BaRuPF in P4/nmm; PBEsol+DMFT; electronic heat capacity coefficient: 3.252 mJ/(mol K²)
YCo2SiAs in Fmm2; PBEsol+DMFT; electronic heat capacity coefficient: 18.295 mJ/(mol K²)